First-principles data

La₂PtZn₃Ge₄ in P-4m2, no. 115 by r2SCAN -> energy of formation -0.64 eV/atom
SmPtAs in P6₃/mmc, no. 194 by r2SCAN -> resistivity at 300 K (a) 52 μΩ cm, resistivity at 300 K (c) 55 μΩ cm
LaZnAsN in R3m by PBEsol -> elastic constant C13 58.74 GPa, elastic constant C33 87.92 GPa, elastic constant C44 37.57 GPa, Poisson's ratio (Hill average) 0.370, longitudinal speed of sound in a polycrystal 4.248 km/s, transverse speed of sound in a polycrystal 1.932 km/s
RhSnS in P2₁/c, no. 14, interstitial H (Hᵢ) by DD-RSH-CAM -> transition level above valence band (+1/0) 0.28 eV, transition level below conduction band (+1/0) 0.03 eV
LaAu₂Ge₂ in I4/mmm, no. 139 by r2SCAN -> bulk modulus 100 GPa
Ca₄P₆N₁₂S in I-43m, no. 217, at 600 K by r2SCAN -> frequency below which heat is carried (50%) 162 cm-1, frequency below which heat is carried (90%) 598 cm-1
Pd₉Cu₂Au in P4/mmm, no. 123 by r2SCAN -> spin polarisation at Fermi level -3 %
Y₆C₃TeS₂ in C2/m, no. 12 by r2SCAN -> nearest neighbours (Y–C) 2.46 Å, nearest neighbours (Y–S) 2.84 Å, nearest neighbours (Y–Te) 2.99 Å
amorphous Si₀.₈₁La₀.₁₉O₁.₄₈N₀.₂₈ by r2SCAN (remark: a learned potential made the glass) -> calculated gap with tail states 3.473 eV
CuTiF6 in P-1 by r2SCAN -> vibrational free energy (50 K) 54 meV/atom, vibrational free energy (100 K) 52 meV/atom, vibrational free energy (200 K) 40 meV/atom, vibrational free energy (298 K) 19 meV/atom, vibrational free energy (600 K) -83 meV/atom, vibrational free energy (1000 K) -275 meV/atom
Sc₂ZrIr in Pnma, no. 62 by r2SCAN -> permittivity at 633 nm (ε1) -1.3, permittivity at 633 nm (ε2) 19
Tl₂SnVF₆ in Pmmn, no. 59 by r2SCAN + SOC -> orbital moments (spins along c, V) -0.033 μB, orbital moments (spins along a, V) -0.030 μB